{"compound": "ordered Zr0.5Ti0.5N", "space_group": "I4_1/amd", "method": "DFT-r2SCAN", "conventional cell volume (16 atoms) [Å³]": 174.1}
{"compound": "Cd2 Ru1 Ta3", "space_group": "P4/mmm", "method": "r2SCAN-L", "unit cell volume [Å³]": 108.8, "number of formula units Z": 1}